Computed values

With HSE06, we obtain for holes in DyCl3 in Cmcm a Seebeck coefficient (1e+18 cm⁻³ doping, 600 K) of 669 μV K⁻¹, a Seebeck coefficient (1e+19 cm⁻³ doping, 600 K) of 471 μV K⁻¹, a Seebeck coefficient (1e+20 cm⁻³ doping, 600 K) of 277 μV K⁻¹ and a Seebeck coefficient (1e+21 cm⁻³ doping, 600 K) of 112 μV K⁻¹.